Calculated properties

glassy Zr0.55Hf0.21Ti0.15La0.09O1.96; r²SCAN+rVV10 (remark: a learned potential made the glass); density 6.165 g/cm³; Young's modulus 138.240 GPa; mean coordination of the cations 6.420; mean bond length 2.143 Å; formation energy -3.643 eV/atom